First-principles data

r2SCAN with spin-orbit coupling gives PbBi2S4 (space group R-3m) a valence-band-edge spin splitting calculated with r²SCAN of 0.000 meV, an αR (VBM, r2SCAN) of 0.00 eV Å, a r²SCAN spin-splitting energy ΔE at the CBM of 0.000 meV, a Rashba parameter at the conduction band minimum (r2SCAN) of 0.00 eV Å and a r2SCAN VBM valley splitting of 0.000 meV. r2SCAN with spin-orbit coupling gives Ag2GeTe3 (space group Cmc21) a valence-band-edge spin splitting calculated with r²SCAN of 182 meV, an αR (VBM, r2SCAN) of 2.79 eV Å, a single-axis spin fraction at the valence band edge in r²SCAN of 99 %, an overall proportion of VBM spin polarization along one axis from r2SCAN of 90 % and a r²SCAN spin-splitting energy ΔE at the CBM of 59 meV. r2SCAN with spin-orbit coupling predicts that As4INaO6 (space group P6/mmm, no. 191) has a valence-band-edge spin splitting calculated with r²SCAN of 0.000 meV, an αR (VBM, r2SCAN) of 0.00 eV Å, a r²SCAN spin-splitting energy ΔE at the CBM of 0.000 meV, a Rashba parameter at the conduction band minimum (r2SCAN) of 0.00 eV Å and a r2SCAN VBM valley splitting of 0.000 meV. r2SCAN with spin-orbit coupling gives antimony selenide iodide (space group P3m1, no. 156) a valence-band-edge spin splitting calculated with r²SCAN of 85 meV, a r²SCAN spin-splitting energy ΔE at the CBM of 424 meV, a Rashba parameter at the conduction band minimum (r2SCAN) of 2.82 eV Å, a proportion of conduction band edge spin polarization along one axis, r2SCAN meta-GGA of 50 % and a r2SCAN overall share of conduction-band-edge spins along a single axis of 50 %. r2SCAN with spin-orbit coupling predicts that CsK2P (space group Fm-3m, no. 225) has a valence-band-edge spin splitting calculated with r²SCAN of 0.000 meV, an αR (VBM, r2SCAN) of 0.00 eV Å, a r²SCAN spin-splitting energy ΔE at the CBM of 0.000 meV, a Rashba parameter at the conduction band minimum (r2SCAN) of 0.00 eV Å and a r2SCAN VBM valley splitting of 0.000 meV. r2SCAN with spin-orbit coupling gives Cs2AgSbCl6 double perovskite (space group Fm-3m) a valence-band-edge spin splitting calculated with r²SCAN of 0.000 meV, an αR (VBM, r2SCAN) of 0.00 eV Å, a r²SCAN spin-splitting energy ΔE at the CBM of 0.000 meV, a Rashba parameter at the conduction band minimum (r2SCAN) of 0.00 eV Å and a r2SCAN VBM valley splitting of 0.000 meV. r2SCAN with spin-orbit coupling predicts that NbTe4Tl3 (space group I-43m, no. 217) has a valence-band-edge spin splitting calculated with r²SCAN of 0.000 meV, a r²SCAN spin-splitting energy ΔE at the CBM of 101 meV, a Rashba parameter at the conduction band minimum (r2SCAN) of 1.28 eV Å and a proportion of conduction band edge spin polarization along one axis, r2SCAN meta-GGA of 100 %.